Q: What does HSE06 hybrid DFT give for orthorhombic CdK2Br2Cl2 [#40]?
A: The computed band gap is 4.96 eV.

Task: estimate the HSE06 hybrid DFT result for triclinic C13H24ClNO [#2].
Answer: computed band gap 5.20 eV